crystal  symmetry  method  width of hyperbolic range [eV]  mean interband ε2 from 800 to 2500 nm
MgGa4Al4  I4/mmm, #139  r²SCAN  0.00  90
HfPtAl2  Cmcm  r²SCAN  0.00  25
SrAgAl2Si  Imm2, #44  r²SCAN  0.12  16
SrBi5  Cmmm, #65  r²SCAN+rVV10  0.00  68